DFT results

Crystal; Symmetry; Method; Result
NbAg2; P6/mmm, no. 191; r2SCAN+D3(BJ)+SOC; "unit-cell volume 50.36 Å³; number of atoms in the cell 3"
Na4MgFe2As4; I-42m; r2SCAN+rVV10; unit-cell volume (Z = 2) 464.9 Å³
tetragonal SrBi2Ta2O9; -; GGA-PBEsol; unit-cell volume (28 atoms) 373.9 Å³
EuIrIn4; Pmma, no. 51; r2SCAN meta-GGA; "unit-cell volume 282.6 Å³; number of atoms in the cell 12"
Rb3LuBr6; R-3, no. 148; PET-OMat-S+D3(BJ) (machine-learned potential); "unit-cell volume (hexagonal axes) 1174 Å³; number of formula units Z 3"
CsRbTiTe3; C2/m; r2SCAN+rVV10; unit-cell volume (Z = 4) 1032 Å³
Cd4ZnHgTe6; Pm, no. 6; PBEsol+D3; "unit-cell volume 390.4 Å³; number of formula units Z 1; volume per atom 32.53 Å³"
NbRh3; P63/mmc, no. 194; DFT-LDA; "unit-cell volume 112.2 Å³; number of atoms in the cell 8"
3C-GaP; -; DFT-LDA; unit-cell volume (Z = 4) 157.7 Å³
CdZnSnO4; Pmma, no. 51; MACE-MPA-0 (machine-learned potential); "unit-cell volume 187.3 Å³; number of atoms in the cell 14"
BiRuO3; R3m, no. 160; SevenNet-0 (machine-learned potential); "unit-cell volume (hexagonal axes) 206.8 Å³; number of atoms in the cell 15"
livingstonite (HgSb4S8); -; MS2; unit-cell volume (Z = 8) 2543 Å³
Fe2PtNi9; P4/mmm; GGA-PBEsol; unit-cell volume (12 atoms) 131.5 Å³
Zr4NiPdP2; Pm, no. 6; r2SCAN meta-GGA; unit-cell volume (8 atoms) 139.6 Å³
C23H27BrO4; P1; r2SCAN+rVV10; "unit-cell volume 507.1 Å³; number of atoms in the cell 55; volume per atom 9.220 Å³"
TiNbSi4; C2/m, no. 12; MACE-MPA-0 (machine-learned potential); "unit-cell volume 351.0 Å³; number of formula units Z 4"
Gd2Ni7; R-3m, no. 166; r2SCAN meta-GGA; "unit-cell volume (hexagonal axes, Z = 6) 751.1 Å³; volume per atom 13.91 Å³"
SrLa2Sc2O7; I4/mmm, no. 139; GGA-PBE; unit-cell volume (Z = 2) 347.3 Å³
Ca3Cu8; Im-3m, no. 229; GGA-PBEsol; "unit-cell volume 719.5 Å³; number of formula units Z 4"
AlBN2; P3m1, no. 156; PET-MAD-S 1.6+D3(BJ) (machine-learned potential); "unit-cell volume (Z = 1) 32.56 Å³; volume per atom 8.140 Å³"
MgAg2Zn; P4/mmm, no. 123; TM; "unit-cell volume 64.95 Å³; number of atoms in the cell 4"
Ga2CS; P-4m2, no. 115; PET-OMAD-S+D3(BJ) (machine-learned potential); unit-cell volume (4 atoms) 61.09 Å³
perovskite KZnF3; Pm-3m, no. 221; r2SCAN meta-GGA; "unit-cell volume 66.25 Å³; number of atoms in the cell 5"
Cd4Hg4TeS7; P1, no. 1; HSE06 hybrid DFT; "unit-cell volume 430.1 Å³; number of formula units Z 1"